Calculated properties

[r²SCAN+rVV10] Rb2PbHg2Te4 (#12): Bader partial charge averaged over Rb sites = 0.79 e, Bader partial charge averaged over Pb sites = 0.81 e, Bader partial charge averaged over Hg sites = 0.13 e, Bader partial charge averaged over Te sites = -0.66 e